compound & symmetry & case & functional & frequency of the lowest Γ-point optical mode (negative values denote imaginary frequencies) [cm-1] \\
\hline
tetragonal ZrNbGe$_{2}$Sb$_{2}$ & No. 99 & -3% biaxial strain in the (001) plane & PBEsol & 111.6 \\
tetragonal La$_{2}$Co$_{2}$AlSi & No. 99 & - & PET-OMat-S (machine-learned potential) & 85.45 \\